DFT results

crystal & symmetry & theory & electron DOS effective mass [m_e] & effective density of states in the conduction band at room temperature [per cm³] & energy separation to the next conduction band of the same spin [eV] & m$_{h}$* (DOS) [m_e] & N$_{V}$ (300 K) [per cm³] & VB1–VB2 splitting in the spin channel of the VBM [eV] \\
\hline
Cr$_{3}$Ti$_{4}$P$_{6}$O$_{24}$ & P$\bar{1}$, #2 & r2SCAN+U & 15 & 1.5e+21 & 0.25 & 18 & 1.9e+21 & 0.08 \\